First-principles data

Calculations on tetradymite (Bi₂Te₂S) with r2SCAN+rVV10 yield a minimum optical phonon frequency at q = 0 of 36 cm^-1, a highest zone-centre vibrational frequency including the LO shift of 228 cm^-1 and an average frequency of the IR-active modes of 84 cm^-1. With r2SCAN+rVV10, we obtain for RbTa(PO4)2 in C2/m a minimum optical phonon frequency at q = 0 of 58 cm^-1 and a highest zone-centre vibrational frequency including the LO shift of 1297 cm^-1. Calculations on RbBr₅ in P6₃/mmc with r2SCAN+rVV10 yield a minimum optical phonon frequency at q = 0 of 15 cm^-1 and a highest zone-centre vibrational frequency including the LO shift of 262 cm^-1. With DFT (PBEsol), we obtain for Th₃Y in R-3m a minimum optical phonon frequency at q = 0 of 37 cm^-1, a highest Γ-point phonon frequency without LO–TO splitting of 123 cm^-1 and a frequency of Y vibrating in phase with its periodic images of 75 cm^-1. With r2SCAN+rVV10, we obtain for CdCa₂As₂ in Cmc2₁ a minimum optical phonon frequency at q = 0 of 71 cm^-1, a highest zone-centre vibrational frequency including the LO shift of 254 cm^-1 and an average frequency of the IR-active modes of 135 cm^-1. Calculations on InMg₃ in Fm-3m with DFT (r2SCAN) yield a minimum optical phonon frequency at q = 0 of 123 cm^-1 and a highest Γ-point phonon frequency without LO–TO splitting of 235 cm^-1. With r2SCAN+rVV10, we obtain for HgTlBr₃ in P4/mmm a minimum optical phonon frequency at q = 0 of 10 cm^-1, a highest zone-centre vibrational frequency including the LO shift of 211 cm^-1 and an average frequency of the IR-active modes of 12 cm^-1. Calculations on MgBaF₄ in Cmc2₁ with r2SCAN+rVV10 yield a minimum optical phonon frequency at q = 0 of 61 cm^-1 and a highest zone-centre vibrational frequency including the LO shift of 585 cm^-1. Calculations on SnNaAs in P6₃mc with r2SCAN+rVV10 yield a minimum optical phonon frequency at q = 0 of 37 cm^-1 and a highest zone-centre vibrational frequency including the LO shift of 228 cm^-1. With r2SCAN+rVV10, we obtain for PbCs₂ClF₃ in I4mm a minimum optical phonon frequency at q = 0 of 10 cm^-1, a highest zone-centre vibrational frequency including the LO shift of 346 cm^-1 and an average frequency of the IR-active modes of 31 cm^-1. With r2SCAN+rVV10, we obtain for TiCu₄S₄ in I-42m a minimum optical phonon frequency at q = 0 of 77 cm^-1, a highest zone-centre vibrational frequency including the LO shift of 462 cm^-1 and a Pekar factor 1/ε∞ − 1/ε_0 of 0.0092. Calculations on VSbO4 in C2/c with r2SCAN+rVV10 yield a minimum optical phonon frequency at q = 0 of -67 cm^-1 and a highest zone-centre vibrational frequency including the LO shift of 990 cm^-1. With r2SCAN+rVV10, we obtain for KBF₄ in I-42m a minimum optical phonon frequency at q = 0 of 57 cm^-1 and a highest zone-centre vibrational frequency including the LO shift of 1139 cm^-1. With r2SCAN+rVV10, we obtain for TlCsSO₄ in P-3m1 a minimum optical phonon frequency at q = 0 of -28 cm^-1 and a highest zone-centre vibrational frequency including the LO shift of 1207 cm^-1. With r2SCAN+rVV10, we obtain for ZrBiSbS₅ in Cm a minimum optical phonon frequency at q = 0 of 18 cm^-1 and a highest zone-centre vibrational frequency including the LO shift of 348 cm^-1. Calculations on CdTl₂Te₂ in Cmc2₁ with r2SCAN+rVV10 yield a minimum optical phonon frequency at q = 0 of 26 cm^-1 and a highest zone-centre vibrational frequency including the LO shift of 151 cm^-1. Calculations on ordered Ga₀.₅Al₀.₅F₃ in C2/m with r2SCAN+rVV10 yield a minimum optical phonon frequency at q = 0 of 94 cm^-1 and a highest zone-centre vibrational frequency including the LO shift of 748 cm^-1. Calculations on SrGa2SiS6 in P1 with r2SCAN+rVV10 yield a minimum optical phonon frequency at q = 0 of 50 cm^-1, a highest zone-centre vibrational frequency including the LO shift of 566 cm^-1 and an average frequency of the IR-active modes of 69 cm^-1. With r2SCAN+rVV10, we obtain for NaLiZn2P2 in P63mc a minimum optical phonon frequency at q = 0 of 42 cm^-1, a highest zone-centre vibrational frequency including the LO shift of 458 cm^-1 and an average frequency of the IR-active modes of 170 cm^-1.